Computed values

| Crystal | Symmetry | Functional | Result |
|---|---|---|---|
| C₁₂H₁₀CuN₂O₆ | #9 | r²SCAN+rVV10 | N 2p orbital occupancy per atom 3.6; centroid of the occupied N 2p PDOS (E_VBM = 0) -5.08 eV; H 1s orbital occupancy per atom 0.6; centroid of the occupied H 1s PDOS (E_VBM = 0) -6.47 eV; Cu 3d orbital occupancy per atom 9.3; centroid of the occupied Cu 3d PDOS (E_VBM = 0) -2.58 eV |
| Cs₃BiU₂Se₉ | #164 | r²SCAN+rVV10 | Cs 5p orbital occupancy per atom 6.0; centroid of the occupied Cs 5p PDOS (E_VBM = 0) -7.89 eV; Bi 6s orbital occupancy per atom 1.9; centroid of the occupied Bi 6s PDOS (E_VBM = 0) -10.83 eV; Bi 6p orbital occupancy per atom 2.2; U 6d orbital occupancy per atom 3.0 |